DFT results

Q: What does HSE06 give for a Mo vacancy neighboring a H interstitial (V_Mo–H_i) in 2H-MoS2?
A: The binding energy (positive if they attract) (Fermi level at the valence band's top) is 1.45 eV, the binding energy (positive if they attract) (Fermi level at mid-gap) is 2.00 eV and the binding energy (positive if they attract) (between neutral defects) is 2.39 eV.

Q: What does r2SCAN give for rhombohedral Cu2Cr3AsS8 [R-3m]?
A: The states at the Fermi level is 0.40 per eV per atom.

Task: estimate the r2SCAN result for Ni5Cu2Sb [I4/mmm].
Answer: unscreened plasma energy of free electrons 3.90 eV, least unscreened plasma energy over polarisations 3.73 eV, lowest plasmon 16.01 eV, plasmonic quality −ε1/ε2 at 633 nm 0.50, sunlight absorbed by an opaque piece 36 % and daylight through a 10 nm film 26 %

Task: estimate the r2SCAN result for a neutral O vacancy in LuVNO [P4/mmm] (32-atom cell).
Answer: theoretical widest gap near the Fermi level 0.592 eV and theoretical gap between filled and empty levels 0.592 eV

Task: estimate the PBEsol result for hexagonal MnGe [P6/mmm].
Answer: resistivity at 300 K 23.0 μΩ cm

Task: estimate the r2SCAN result for hexagonal CaRh3GaSi [P-6m2].
Answer: unscreened plasma energy of free electrons 5.57 eV, least unscreened plasma energy over polarisations 2.97 eV, lowest plasmon 16.98 eV, plasmonic quality −ε1/ε2 at 633 nm 0.40, sunlight absorbed by an opaque piece 36 % and daylight through a 10 nm film 30 %

Task: estimate the r2SCAN+U result for GaGeSbO6 [P42nm].
Answer: formation energy -1.91 eV per atom

Task: estimate the r2SCAN result for trigonal Ti2C [P-3m1].
Answer: nearest neighbours (Ti–C) 2.11 Å